First-principles data

cubic Mn$_2$CoAl (F$\bar{4}$3m)
functional: TASK
total magnetic moment per formula unit: 8.24 μB

monoclinic CuGeO$_3$ (P2$_1$/c)
functional: r2SCAN+U
total magnetic moment per formula unit: 0.00 μB

orthorhombic CuHgSbTeSe$_2$ (Cmc2$_1$)
functional: r2SCAN+rVV10
total magnetic moment per formula unit: 0.00 μB

LiSrP (P4/nmm)
functional: DFT-r2SCAN
total magnetic moment per formula unit: 0.00 μB

orthorhombic Co$_2$AgAl (Fmmm)
functional: PBEsol+SOC
remark: another spin order may be lower
total magnetic moment per formula unit: 2.26 μB

cubic Fe$_8$Co$_{15}$B$_6$ (Fm$\bar{3}$m)
functional: DFT-r2SCAN
total magnetic moment per formula unit: 43.98 μB

BaMnAs2O8 (C2/m)
functional: vdW-DF-cx
remark: other calculations of this phase find no net moment
total magnetic moment per formula unit: 3.0 μB

triclinic ZrAs$_2$O$_5$ (P1)
functional: r2SCAN+rVV10
total magnetic moment per formula unit: 0.00 μB